Simulation summary

Experimentally, MnS2 (Pa-3) has a bulk modulus of 76 GPa (hauerite, powder, isothermal, static compression). DFT-r2SCAN predicts that hauerite (MnS2) has a bulk modulus of 66 GPa.

DFT-r2SCAN gives Zn2GeF8 (space group C2/m) (at 300 K) a frequency below which heat is carried in 100 nm grains (50%) of 66 cm-1 and a frequency below which heat is carried in 100 nm grains (90%) of 236 cm-1.

DFT (LDA) predicts that Hg5SeTe4 (space group R3m) has a volume of 32.7 Å³/atom.

r2SCAN+U predicts that K2Co3ScF12 (space group C2/m) has a nearest neighbours (Co–F) of 1.89 Å, a nearest neighbours (Sc–F) of 2.00 Å and a nearest neighbours (K–F) of 2.75 Å.

r2SCANh gives Ba7YbCu16O16 (space group I-42m) a density of 6.25 g/cm³ and an energy above competing phases of 60 meV/atom.

DFT-r2SCAN gives Ca4AgIn12 (space group Im-3m) a unscreened plasma energy of free electrons of 4.91 eV, a lowest plasmon of 11.25 eV, a plasmonic quality −ε1/ε2 at 633 nm of 1.3, a sunlight absorbed by an opaque piece of 22 %, a daylight through a 10 nm film of 24 % and a mean interband ε2 from 800 to 2500 nm of 71.

DFT-HSE06 gives NaLuF4 (space group P4/nbm) a calculated least direct gap of 9.10 eV.

DFT-r2SCAN gives Ca4TaN4 (space group P-1) (at 600 K) a frequency below which heat is carried in 100 nm grains (50%) of 67 cm-1 and a frequency below which heat is carried in 100 nm grains (90%) of 204 cm-1.

DFT (LDA) gives IrCu2Al4 (space group Cmmm) an elastic Debye temperature of 490.8 K.

DFT-r2SCAN predicts that LaCe2CuN4 (space group Cmcm) has an electrons per atom (filled shells, La 5d) of 1.4, a band centre from the valence band top (filled shells, La 5d) of -2.09 eV, an electrons per atom (filled shells, La 4f) of 0.2, a band centre from the valence band top (filled shells, La 4f) of -1.34 eV, an electrons per atom (filled shells, Ce 5d) of 1.8 and a band centre from the valence band top (filled shells, Ce 5d) of -2.34 eV.

DFT-r2SCAN predicts that Hf2Co12P7 (space group P-6) has a plasma frequency of 0.81 eV, a rms Fermi velocity of 1.01 ×10⁵ m/s, a resistivity times mean free path of 92.4 ×10⁻¹⁶ Ω m², a lowest plasma frequency of 0.78 eV, a highest plasma frequency of 0.87 eV and a resistivity times mean free path along best axis of 64.5 ×10⁻¹⁶ Ω m².

MACE-MPA-0 (machine-learned potential) gives MgGa4 (space group I4/m) a lowest optical phonon at the zone centre (negative if imaginary) of 77.09 cm⁻¹.

r2SCAN+U gives MnP2O7 (space group P21/c) an energy above hull of 14 meV/atom and a density of 3.21 g/cm³.

DFT-r2SCAN gives AgAuF (space group P3m1) a plasma frequency of 4.65 eV, a rms Fermi velocity of 10.1 ×10⁵ m/s, a resistivity times mean free path of 23.8 ×10⁻¹⁶ Ω m², a lowest plasma frequency of 2.27 eV, a highest plasma frequency of 5.47 eV and a resistivity times mean free path along best axis of 17.3 ×10⁻¹⁶ Ω m².

DFT-r2SCAN predicts that Mg7In8MoF40 (space group P-1) has an energy of formation of -3.11 eV/atom.

DD-RSH-CAM gives a P dopant on a Si site in X1-Y2SiO5 a transition level above valence band (+1/-1) of 6.42 eV and a transition level below conduction band (+1/-1) of 1.76 eV.

AMSET without the carriers' screening of phonons (r2SCAN's bands fitted to HSE06's, with spin-orbit coupling) gives AgIn5Te8 (space group P-42m) a share of polar phonons in the pure crystal's scattering of holes at 600 K of 88 %, a ratio of the best axis's peak power factor with holes at 600 K by AMSET to the worst axis's at that doping of 602.1, a peak power factor with holes at 600 K by AMSET along the best axis of 19.9 μW/(cm K²), a conductivity with 10¹⁹ holes per cm³ at 600 K by AMSET of 23 S/cm and a mobility with 10¹⁹ holes per cm³ at 600 K by AMSET of 14 cm²/(V s).

r2SCAN+U gives TlCr(SO4)2 (space group C2/m) a density of 4.38 g/cm³ and an energy above competing phases of -30 meV/atom.

strained cells' levels (r2SCAN, without spin-orbit coupling) predicts that Hg4BeIn2Te8 (space group I-4m2) has an electrons' deformation potential of 4.7 eV.

DFT-HSE06 predicts that the Ti-Sr pair (Ti_{Hf}–Sr_{Hf}) in HfZrO4 (space group Pc) (an ordered alloy) has a net spin moment (charge -2) of 0 μB, a net spin moment (charge -3) of 1 μB and a net spin moment (charge -4) of 2 μB.

DFT-r2SCAN predicts that Zr4RhCu3 (space group R-3m) has a plasma frequency of 3.38 eV, a rms Fermi velocity of 3.00 ×10⁵ m/s, a resistivity times mean free path of 14.9 ×10⁻¹⁶ Ω m², a lowest plasma frequency of 3.04 eV, a highest plasma frequency of 3.53 eV and a resistivity times mean free path along best axis of 14.6 ×10⁻¹⁶ Ω m².

DFT-r2SCAN predicts that V3Pt5 (space group P4/mmm) has a density of 16.3 g/cm³.

DFT-r2SCAN predicts that Sr2ZrF8 (space group I-42m) has a quadrupole coupling size (Zr) of 37.4 MHz and a highest NQR line (Zr) of 11.2 MHz.

DFT-r2SCAN predicts that LaGa2Al (space group Ama2) has an absorption of a small sphere in water (400 to 700 nm) of 14 μm²/μm³ and an absorption of a small sphere in water (700 to 1350 nm) of 3.2 μm²/μm³.